DFT results

Formula; Space group; Method; C11 [GPa]; C12 [GPa]; C13 [GPa]; C33 [GPa]; C44 [GPa]
Yb4OCl6; P63mc; DFT (r2SCAN); 72.6; 38.7; 30.7; 76.1; 15.1